| crystal | symmetry | functional | formation energy [eV atom⁻¹] |
|---|---|---|---|
| barium bismuth copper oxide BaBi4Cu3O12 | Im-3, #204 | r²SCAN | -1.2 |
| Eu(OH)2·H2O | P21/m, #11 | r²SCAN | -1.6 |
| intermetallic ThCu3Al2 | Cmmm, #65 | r²SCAN | -0.4 |
| L12 Pt3Ti | Pm-3m, #221 | WC | -0.9 |